{"formula": "Y4RuAg intermetallic", "sg": "F-43m", "xc": "DFT-r2SCAN", "E_above_hull [meV atom⁻¹]": 30, "atomization energy per atom [eV per atom]": 4.55, "total density of states (TDOS) at EF [per eV per atom]": 1.26, "bare electronic specific heat coefficient γ [mJ/(mol K²)]": 17.76, "density ρ [g cm⁻³]": 6.09}
{"formula": "Y4AuAl3 intermetallic", "sg": "P4/mmm", "xc": "DFT-r2SCAN", "E_above_hull [meV atom⁻¹]": 57, "atomization energy per atom [eV per atom]": 4.38, "total density of states (TDOS) at EF [per eV per atom]": 0.52, "bare electronic specific heat coefficient γ [mJ/(mol K²)]": 9.92, "density ρ [g cm⁻³]": 5.61, "ΔEf with SOC [eV per atom]": -0.553}
{"formula": "Mg2TiIn4 intermetallic", "sg": "I4/mmm", "xc": "DFT-r2SCAN", "E_above_hull [meV atom⁻¹]": 22, "atomization energy per atom [eV per atom]": 2.70, "total density of states (TDOS) at EF [per eV per atom]": 0.28, "bare electronic specific heat coefficient γ [mJ/(mol K²)]": 4.62, "density ρ [g cm⁻³]": 5.80}
{"formula": "VNi4Pd2 intermetallic", "sg": "P1", "xc": "DFT-r2SCAN", "E_above_hull [meV atom⁻¹]": 83, "atomization energy per atom [eV per atom]": 4.57, "total density of states (TDOS) at EF [per eV per atom]": 1.01, "bare electronic specific heat coefficient γ [mJ/(mol K²)]": 16.66, "density ρ [g cm⁻³]": 9.77}
{"formula": "RbLiCrTe3", "sg": "P21/m", "xc": "r2SCAN+rVV10", "E_above_hull [meV atom⁻¹]": 68, "atomization energy per atom [eV per atom]": 3.06, "total density of states (TDOS) at EF [per eV per atom]": 0.24, "bare electronic specific heat coefficient γ [mJ/(mol K²)]": 3.42, "density ρ [g cm⁻³]": 4.96, "ΔEf with SOC [eV per atom]": -0.778}
{"formula": "hafnium tantalum boride (HfTa3B4)", "sg": "Pmm2", "xc": "DFT-r2SCAN", "E_above_hull [meV atom⁻¹]": 1, "atomization energy per atom [eV per atom]": 7.74, "total density of states (TDOS) at EF [per eV per atom]": 0.21, "bare electronic specific heat coefficient γ [mJ/(mol K²)]": 3.92, "density ρ [g cm⁻³]": 13.69, "ΔEf with SOC [eV per atom]": -0.869}
{"formula": "lanthanum cobalt silicide (LaCo4Si)", "sg": "Cmmm", "xc": "DFT-r2SCAN", "E_above_hull [meV atom⁻¹]": 144, "atomization energy per atom [eV per atom]": 4.76, "total density of states (TDOS) at EF [per eV per atom]": 0.59, "bare electronic specific heat coefficient γ [mJ/(mol K²)]": 8.28, "density ρ [g cm⁻³]": 7.56}
{"formula": "calcium palladium silicide (CaPdSi)", "sg": "Imm2", "xc": "DFT-r2SCAN", "E_above_hull [meV atom⁻¹]": 24, "atomization energy per atom [eV per atom]": 4.42, "total density of states (TDOS) at EF [per eV per atom]": 0.38, "bare electronic specific heat coefficient γ [mJ/(mol K²)]": 2.73, "density ρ [g cm⁻³]": 5.09}
{"formula": "Y2Co2Zn3", "sg": "C2/m", "xc": "DFT-r2SCAN", "E_above_hull [meV atom⁻¹]": 122, "atomization energy per atom [eV per atom]": 3.37, "total density of states (TDOS) at EF [per eV per atom]": 0.48, "bare electronic specific heat coefficient γ [mJ/(mol K²)]": 7.98, "density ρ [g cm⁻³]": 6.68}
{"formula": "Sr2Pd3Ag", "sg": "R-3m", "xc": "DFT-r2SCAN", "E_above_hull [meV atom⁻¹]": 1, "atomization energy per atom [eV per atom]": 3.69, "total density of states (TDOS) at EF [per eV per atom]": 0.38, "bare electronic specific heat coefficient γ [mJ/(mol K²)]": 5.34, "density ρ [g cm⁻³]": 7.95}
{"formula": "Sc4Hf4Zr intermetallic", "sg": "C2/m", "xc": "DFT-r2SCAN", "E_above_hull [meV atom⁻¹]": 46, "atomization energy per atom [eV per atom]": 5.21, "total density of states (TDOS) at EF [per eV per atom]": 0.94, "bare electronic specific heat coefficient γ [mJ/(mol K²)]": 19.89, "density ρ [g cm⁻³]": 7.79, "ΔEf with SOC [eV per atom]": 0.036}
{"formula": "Rb2NaO8", "sg": "C2/m", "xc": "DFT-r2SCAN", "E_above_hull [meV atom⁻¹]": 0.0, "atomization energy per atom [eV per atom]": 3.05, "total density of states (TDOS) at EF [per eV per atom]": 0.32, "bare electronic specific heat coefficient γ [mJ/(mol K²)]": 8.1, "density ρ [g cm⁻³]": 2.83}